Formula & Symmetry & System & Method & Result \\
\hline
Ti9N & C2/m & double counting: fixed, bands: pbesol, kelvin: 600 & PBEsol+DMFT at 600 K with a fixed double counting, paramagnetic & DMFT spectral gap in the paramagnetic state 0.0 eV; DMFT mass renormalization 1.21; DMFT electronic specific heat coefficient per formula unit 26.0 mJ/(mol K²); largest long-lived local moment along one axis in paramagnetic DMFT 0.17 Bohr magnetons; largest instantaneous local magnetic moment along one axis from DMFT 1.67 Bohr magnetons \\
cubic Cu$_3$Pd$_4$V & Im$\bar{3}$m & double counting: fixed, bands: r2scan, kelvin: 600 & r2SCAN+DMFT at 600 K with a fixed double counting, paramagnetic & DMFT spectral gap in the paramagnetic state 0.0 eV; largest long-lived local moment along one axis in paramagnetic DMFT 2.14 Bohr magnetons; largest instantaneous local magnetic moment along one axis from DMFT 2.55 Bohr magnetons \\